Calculations on triclinic Li₂ZnW₂O₈ in P1̄ with r²SCAN yield a cell volume of 135.8 Å³ and a number of formula units Z of 1.
With r²SCAN, we obtain for monoclinic HfNbO₄ in P2₁/c a volume of the unit cell (Z = 2) of 147.6 Å³.
Calculations on tetragonal Ca₄LaTe₅ in I4/mmm with r2SCAN+rVV10 yield a cell volume (20 atoms) of 647.0 Å³ and a volume per atom of 32.35 Å³.
With SevenNet-l3i5 (machine-learned potential), we obtain for LaZrNO2 in Pmma a cell volume V (Z = 2) of 148.1 Å³ and a volume per atom of 14.81 Å³.
With PBE+D3, we obtain for BiPF10 in P-1 a unit-cell volume of 181.2 Å³ and a number of atoms in the cell of 12.
Calculations on Ca3LaCr2Ti2O12 in P1 with r2SCAN+U yield a unit cell volume (Z = 1) of 223.8 Å³.
Calculations on monoclinic AgMoO₂F₄ in P2/m with r2SCAN+U yield a volume of the conventional unit cell of 266.6 Å³ and a number of atoms in the cell of 16.
With r2SCAN-L, we obtain for RuGa2Al6 in P-62m a cell volume V of 142.8 Å³ and a number of atoms in the cell of 9.
With PET-OMat-S (machine-learned potential), we obtain for Fe4SeTe3 in P-6m2 a volume of the conventional unit cell of 146.8 Å³ and a number of formula units Z of 1.
With GGA-PBEsol, we obtain for WHf2Si2C5 in R3m a conventional cell volume (hexagonal axes) of 386.7 Å³, a number of atoms in the cell of 30 and a volume per atom of 12.89 Å³.
With r²SCAN, we obtain for orthorhombic Cu₂HgZrSe₂Te₂ in Fmm2 a unit cell volume of 872.9 Å³ and a number of atoms in the cell of 32.
Calculations on orthorhombic CoGeNi₂Si₄ in Pmm2 with PET-OMat-S (machine-learned potential) yield a volume of the conventional unit cell (8 atoms) of 105.5 Å³.
Calculations on orthorhombic Ba₂CeCdO₅ in Ima2 with r²SCAN yield a unit-cell volume (Z = 4) of 664.2 Å³.
With r2SCAN+U, we obtain for rhombohedral Cs₃Ac₃PuO₈ in R3̄m a conventional cell volume (hexagonal axes, Z = 3) of 1053 Å³.
Calculations on orthorhombic Ba₂Ni₃O₅ in Cmmm with PET-OMat-S (machine-learned potential) (remark: doubtful: it relaxed to a cell whose proportions differ from the given one's by over 8%) yield a cell volume (20 atoms) of 306.6 Å³.
With PET-OMAD-S (machine-learned potential), we obtain for Mo2CdC in R3m a volume of the unit cell (hexagonal axes) of 170.4 Å³ and a number of atoms in the cell of 12.
Calculations on cubic CaLaTa₂O₆ in Fm3̄m with MACE-MPA-0 (machine-learned potential) yield a cell volume (Z = 4) of 529.3 Å³.
Calculations on rhombohedral RbPb₁₂MoS₁₄ in R3̄ with r2SCAN+rVV10 yield a unit-cell volume (hexagonal axes) of 2195 Å³, a number of atoms in the cell of 84 and a volume per atom of 26.13 Å³.
Calculations on rhombohedral Na₃CuC₄ in R32 with r²SCAN yield a cell volume (hexagonal axes) of 412.8 Å³, a number of atoms in the cell of 24 and a volume per atom of 17.20 Å³.
With rigid-ion Morse (force field), we obtain for tetragonal SrCaTiO₄ in I4mm a cell volume V of 184.0 Å³, a number of formula units Z of 2 and a volume per atom of 13.14 Å³.
With SCAN+rVV10, we obtain for cubic VCr₂ in Fd3̄m a conventional cell volume of 289.4 Å³ and a number of formula units Z of 8.
With GGA-PBEsol, we obtain for orthorhombic Rh₅Ni₃ in Cmmm a volume of the conventional unit cell (Z = 2) of 199.6 Å³ and a volume per atom of 12.48 Å³.
Calculations on monoclinic Gd₂RuO₅ in C2/m with r²SCAN yield a unit cell volume of 864.0 Å³ and a number of formula units Z of 8.
With HSE12s, we obtain for orthorhombic LaPdZn in Pnma a cell volume (12 atoms) of 264.8 Å³.